## Ba2Na2OTe2 (space group Pccm)
r2SCAN+rVV10 results
cell volume: 449.1 Å³
number of formula units Z: 2
volume per atom: 32.08 Å³

## magnesium manganese germanide MgMnGe (space group P4/nmm)
r²SCAN results
cell volume: 105.2 Å³
number of formula units Z: 2
volume per atom: 17.54 Å³

## β-ruthenium tetraphosphide (space group P-1)
r2SCAN+rVV10 results
cell volume: 232.7 Å³
number of formula units Z: 3
volume per atom: 15.51 Å³

## ordered ZrSe0.5Te1.5 (space group P3m1)
r2SCAN+rVV10 results
cell volume (6 atoms): 178.9 Å³

## zirconium diselenide (space group P-3m1)
PBE+D3(BJ) results
cell volume: 72.64 Å³
number of formula units Z: 1

## In4Si3O12 (space group I-43d)
GGA-PBE results
cell volume (Z = 4): 981.0 Å³

## hafnium tantalum selenide HfTaSe4 (space group P2/m)
r2SCAN+D3(BJ)-ATM results
cell volume (Z = 1): 142.0 Å³

## Ni3GaTe2 (space group P63/mmc)
r2SCAN+D3(BJ) results
cell volume: 215.2 Å³
number of formula units Z: 2

## hafnium titanium niobium nitride HfTiNbN3 (space group Cmcm)
MACE-MPA-0 (machine-learned potential) results
cell volume (Z = 4): 260.0 Å³

## simple cubic tin
SevenNet-l3i5 (machine-learned potential) results
cell volume: 29.53 Å³
number of atoms in the cell: 1
volume per atom: 29.53 Å³

## ZnCd4SeTe4 (space group I-4m2)
PET-OMAD-S (machine-learned potential) results
cell volume: 633.8 Å³
number of formula units Z: 2
volume per atom: 31.69 Å³

## AuAsF8 (space group P-1)
r2SCAN+D4 results
cell volume (20 atoms): 304.6 Å³
volume per atom: 15.23 Å³

## In4S3Te3 (space group Cm)
PBE+D3 results
cell volume: 564.8 Å³
number of formula units Z: 2

## cesium rubidium tantalum selenide Cs2RbTaSe8 (space group I-42m)
DFT-LDA results
cell volume: 725.0 Å³
number of formula units Z: 2
volume per atom: 30.21 Å³

## phosphorus pentaselenide (space group P21/c)
SCAN results
cell volume: 794.1 Å³
number of formula units Z: 4

## Cd3HgSe4 (space group R3m)
HSE results
cell volume (hexagonal axes): 698.7 Å³
number of formula units Z: 3
volume per atom: 29.11 Å³

## B2 InPd
GGA-PBEsol results
cell volume (2 atoms): 34.27 Å³
volume per atom: 17.14 Å³

## SnBiSe2I (space group P21/m)
r2SCAN+rVV10 results
cell volume (10 atoms): 374.7 Å³
volume per atom: 37.47 Å³

## LiH2N (space group Fddd)
GGA-PBEsol results
cell volume (64 atoms): 494.0 Å³

## Cs2Ag2ZrSe2S2 (space group C2)
r2SCAN+rVV10 results
cell volume: 537.3 Å³
number of formula units Z: 2

## Mg4Pd3In intermetallic (space group P4/mmm)
HSE results
cell volume: 138.5 Å³
number of formula units Z: 1

## scandium tin telluride Sc2SnTe (space group R3m)
revTPSS results
cell volume (hexagonal axes, 12 atoms): 305.7 Å³

## Mn3LiGe2Te6 (space group R-3m)
r²SCAN results
cell volume (hexagonal axes): 904.7 Å³
number of atoms in the cell: 36
volume per atom: 25.13 Å³

## tantalum titanium molybdenum phosphide TaTiMo2P4 (space group Amm2)
GGA-PBEsol results
cell volume: 233.5 Å³
number of formula units Z: 2